First-principles data

## monoclinic HfMo2O8 in No. 15
HSE06 results
volume of the unit cell: 572.0 Å³
number of formula units Z: 4

## Si5C3 in No. 215
Tersoff (force field) results
volume of the unit cell (Z = 1): 99.70 Å³
volume per atom: 12.46 Å³